DFT results

At the DFT (PBEsol) level, BaMn2Sn2 [I4/mmm] shows a cell volume of 243.6 Å³, a number of formula units Z of 2 and a volume per atom of 24.36 Å³.
At the MACE-MPA-0+D3(BJ) (machine-learned potential) level, 3R-WS2 [R3m] shows a unit cell volume (hexagonal axes) of 159.1 Å³ and a number of formula units Z of 3.
At the SevenNet-0 (machine-learned potential) level, ZnGeF6 [P-31c] shows a unit cell volume of 199.8 Å³ and a number of atoms in the cell of 16.
According to PBE+D3(BJ), melonite (NiTe2) has a unit cell volume of 65.21 Å³ and a number of atoms in the cell of 3.
At the r2SCAN+rVV10 level, TlPO3 [C222_1] shows a cell volume (Z = 4) of 319.4 Å³.
At the DFT (r2SCAN) level, BaNbS3 [P6_3/mmc] shows a unit-cell volume of 237.3 Å³ and a number of atoms in the cell of 10.
According to vdW-DF2, PbPSe3 [P2_1/c] has a conventional cell volume of 590.2 Å³ and a number of atoms in the cell of 20.
According to DFT (r2SCAN), Al3BS6 [P1] has a cell volume of 197.3 Å³ and a number of formula units Z of 1.
At the PET-OMat-S+D3(BJ) (machine-learned potential) level, As2O3 [P-42_1c] shows a conventional cell volume (Z = 4) of 318.6 Å³.
According to r2SCAN+D4, ordered Y2Te1.5Se1.5 [R3m] has a volume of the conventional unit cell (hexagonal axes) of 942.3 Å³ and a number of atoms in the cell of 30.
At the DFT (r2SCAN) level, Ba2STe [P4/mmm] shows a unit cell volume of 155.7 Å³ and a number of formula units Z of 1.
At the PET-OMat-S (machine-learned potential) level, InGaS2Se [Cm] shows a cell volume V of 262.5 Å³ and a number of formula units Z of 2.
According to DFT (r2SCAN), V4Rh2Pt3 [C2/m] has a cell volume (18 atoms) of 255.6 Å³.
According to MACE-MPA-0 (machine-learned potential), KFeO6Cl [P312] has a cell volume (Z = 1) of 136.2 Å³.
According to GFN1-xTB (tight binding), Al6P5As [Cm] has a unit cell volume of 515.0 Å³ and a number of formula units Z of 2.
At the DFT (r2SCAN) level, BaSnGe [P3m1] shows a unit cell volume of 96.06 Å³ and a number of formula units Z of 1.
At the rev-vdW-DF2 level, RuO2 [Pa-3] shows a conventional cell volume of 114.2 Å³ and a number of atoms in the cell of 12.
At the DFT (r2SCAN) level, HfV2O7 [R-3m] shows a volume of the conventional unit cell (hexagonal axes, 30 atoms) of 587.7 Å³.
At the r2SCAN+rVV10 level, Cs2NbOF5 [I4mm] shows a unit-cell volume of 370.6 Å³ and a number of formula units Z of 2.
At the DFT (r2SCAN) level, CuCdVO4 [Cmcm] shows a cell volume (Z = 4) of 349.2 Å³.
At the DFT (r2SCAN) level, MoPt [P4/mmm] shows a volume of the unit cell of 30.38 Å³, a number of atoms in the cell of 2 and a volume per atom of 15.19 Å³.
At the PBE+D3(BJ) level, hexagonal ZnTe [P6_3mc] shows a unit cell volume of 114.1 Å³ and a number of atoms in the cell of 4.
According to DFT (LDA), α-Cr2O3 has a unit cell volume (hexagonal axes) of 265.8 Å³ and a number of formula units Z of 6.
At the DFT (r2SCAN) level, Rb3KBe2F8 [P-3m1] shows a unit cell volume (14 atoms) of 232.4 Å³.
At the DFT (PBEsol) level, RuCo2Ni [Cm] shows a volume of the conventional unit cell (Z = 2) of 88.91 Å³.
At the mBEEF level, LuSc2ZnN [P4/mmm] shows a cell volume V (Z = 1) of 90.21 Å³.
According to DFT (r2SCAN), NdReGe [P4/nmm] has a cell volume V of 126.0 Å³ and a number of formula units Z of 2.
At the DFT (r2SCAN) level, Ti2SiB2 [P6_3/mmc] shows a cell volume V (Z = 2) of 112.8 Å³.
According to DFT (r2SCAN), Ba6PtNi [P-31c] has a volume of the unit cell of 784.8 Å³ and a number of formula units Z of 2.
According to optB88-vdW, 4H-SnSe2 [P6_3mc] has a unit cell volume (Z = 2) of 160.4 Å³.
According to PBE+D3(BJ), BiSbTe3 [R3m] has a unit cell volume (hexagonal axes, 15 atoms) of 487.9 Å³.
At the PET-OMAD-S (machine-learned potential) level, CaCu2Al [P63/mmc] shows a unit-cell volume (Z = 2) of 149.5 Å³.